DFT results

| Crystal | Symmetry | Functional | Result |
|---|---|---|---|
| BeBiO3 | R3 | r2SCAN meta-GGA | unit cell volume (hexagonal axes) 373.0 Å³; number of formula units Z 6 |
| orthorhombic Gd2LiRbO4 | Cmcm | DFT (PBE) | unit cell volume 496.6 Å³; number of formula units Z 4 |